Simulation summary

According to GGA-PBEsol, AlSi2NbO8 (I-4m2) has a volume of the conventional unit cell (24 atoms) of 233.2 Å³.
According to PET-OMat-S (machine-learned potential), the lead cadmium mercury selenide PbCd2Hg2Se5 (I-4m2) has a volume of the unit cell of 645.8 Å³ and a number of atoms in the cell of 20.